Computed values

Q: What does PET-OMat-S (machine-learned potential) give for WN (P63mc)?
A: The volume of the conventional unit cell is 47.79 Å³ and the number of formula units Z is 2.

Task: estimate the revPBE result for O'3-NaNiO2 (C2/m).
Answer: volume of the unit cell 84.88 Å³ and number of formula units Z 2

Task: estimate the r2SCAN result for BaSrC3 (P21/m).
Answer: volume of the conventional unit cell 189.9 Å³ and number of formula units Z 2

Q: What does PBEsol give for Ti2V6C4AsP3 (Cm)?
A: The cell volume V (32 atoms) is 361.3 Å³.

Q: What does HSEsol give for RbInS2 (C2/c)?
A: The unit cell volume is 1868 Å³ and the number of atoms in the cell is 64.

Q: What does MACE-MPA-0 (machine-learned potential) give for CaAl2O4 (P21/m)?
A: The cell volume V is 149.4 Å³, the number of atoms in the cell is 14 and the volume per atom is 10.67 Å³.

Task: estimate the r²SCAN+D4 result for Pt3AsTe (R-3m).
Answer: volume of the unit cell (hexagonal axes) 584.7 Å³ and number of formula units Z 6

Q: What does HSE06 give for IrTi4Al5 (P4/mmm)?
A: The unit cell volume is 156.3 Å³, the number of formula units Z is 1 and the volume per atom is 15.63 Å³.